DFT results

ScSeS (space group P-1) | HSE | volume of the conventional unit cell (Z = 2) 128.5 Å³
Sr3BN3 (space group P4/mmm) | r²SCAN | volume of the conventional unit cell 122.8 Å³ | number of atoms in the cell 7
RhCuSi (space group Pnma) | GGA-PBEsol | volume of the conventional unit cell (Z = 4) 157.0 Å³
Mo2GaC (space group R3m) | PET-OMAD-S (machine-learned potential) | volume of the conventional unit cell (hexagonal axes) 154.9 Å³ | number of atoms in the cell 12
InGa3Al2N6 (space group Cm) | GGA-PBE | volume of the conventional unit cell 288.9 Å³ | number of atoms in the cell 24
lithium aluminate (space group P63/mmc) | r²SCAN | volume of the conventional unit cell (Z = 2) 77.57 Å³ | volume per atom 9.697 Å³
Ba2Ir9Al9 (space group P4/nmm) | r2SCAN+rVV10 | volume of the conventional unit cell (Z = 2) 701.2 Å³
ZrNbMo4 (space group P-3m1) | HSE | volume of the conventional unit cell (6 atoms) 99.62 Å³
WV3N4 (space group Cmm2) | HSE12+SOC | volume of the conventional unit cell 138.9 Å³ | number of atoms in the cell 16 | volume per atom 8.684 Å³
HfFeAg4 (space group F-43m) | GGA-PBEsol | volume of the conventional unit cell (Z = 4) 415.9 Å³
HfZrN (space group Cmmm) | PET-OMat-S (machine-learned potential) | volume of the conventional unit cell 190.1 Å³ | number of atoms in the cell 12
BaSr2Mg (space group P4mm) | GGA-PBEsol | volume of the conventional unit cell (4 atoms) 183.4 Å³
HfZrAs2S2 (space group Imm2) | PET-MAD-S 1.6 (machine-learned potential) | volume of the conventional unit cell (12 atoms) 231.4 Å³ | volume per atom 19.29 Å³
MnScThO5 (space group P-1) | r2SCAN+U | volume of the conventional unit cell (80 atoms) 990.4 Å³
Pb2MnTe4 (space group R-3m) | rev-vdW-DF2 | volume of the conventional unit cell (hexagonal axes, 21 atoms) 656.5 Å³ | volume per atom 31.26 Å³
Sc2MgZnAl2O8 (space group Imm2) | DFT-LDA | volume of the conventional unit cell 290.5 Å³ | number of formula units Z 2
KNaGeO3 (space group Pna21) | r²SCAN | volume of the conventional unit cell (24 atoms) 349.4 Å³
Sn3SiGe4 (space group P-43m) | WC | volume of the conventional unit cell 211.3 Å³ | number of formula units Z 1 | volume per atom 26.41 Å³
lanthanum (space group P63/mmc) | r2SCAN+rVV10 | volume of the conventional unit cell (6 atoms) 225.4 Å³
HfZrI8 (space group P2) | PBE+D3(BJ) | volume of the conventional unit cell 397.7 Å³ | number of atoms in the cell 10
Mn3Co4Ge (space group I4/mmm) | r²SCAN | volume of the conventional unit cell 183.8 Å³ | number of atoms in the cell 16 | volume per atom 11.49 Å³
Ca2ZrSnO6 (space group Fm-3m) | r²SCAN | volume of the conventional unit cell 538.3 Å³ | number of atoms in the cell 40
Rb3TaO4 (space group Pnma) | r2SCAN+rVV10 | volume of the conventional unit cell 762.9 Å³ | number of formula units Z 4 | volume per atom 23.84 Å³
silver gallium selenide (space group P3m1) | rev-vdW-DF2 | volume of the conventional unit cell 88.29 Å³ | number of atoms in the cell 4
ZrSSe (space group P3m1) | rev-vdW-DF2 | volume of the conventional unit cell (Z = 1) 71.32 Å³
TiOBr2 (space group Imm2) | r2SCAN+rVV10 | volume of the conventional unit cell 175.3 Å³ | number of atoms in the cell 8 | volume per atom 21.91 Å³
CoNiCu10 (space group C2/m) | SevenNet-l3i5 (machine-learned potential) | volume of the conventional unit cell (24 atoms) 279.5 Å³
B2 MnRh | GGA-PBEsol | volume of the conventional unit cell 26.67 Å³ | number of atoms in the cell 2
HfFeSn (space group F-43m) | r²SCAN | volume of the conventional unit cell 240.6 Å³ | number of atoms in the cell 12 | volume per atom 20.05 Å³
CuMo7 (space group P4/mmm) | GGA-PBEsol | volume of the conventional unit cell (8 atoms) 119.9 Å³
delta-bismuth triborate | HSE06+D3 | volume of the conventional unit cell (Z = 4) 344.4 Å³
Co4O5 (space group C2/m) | r2SCAN+U | volume of the conventional unit cell 186.7 Å³ | number of formula units Z 2